PBEsol predicts that Cd4S3Se (P3m1) has a volume of the conventional unit cell of 205.5 Å³ and a number of formula units Z of 1.
r2SCAN gives CsI3 (Pnma) a volume of the unit cell (16 atoms) of 800.0 Å³.
r2SCAN gives La3Pt8 (P-4m2) a conventional cell volume (11 atoms) of 231.6 Å³.
r²SCAN+rVV10 predicts that Ni4MnO5 (I4/m) has a volume of the unit cell (20 atoms) of 184.8 Å³.